{"compound": "bilayer with TiNBr on top of ZrNBr", "method": "r²SCAN+rVV10", "interlayer binding energy [meV Å⁻²]": 12.12, "interlayer distance d [angstrom]": 3.472, "interface dipole [eV]": 0.017}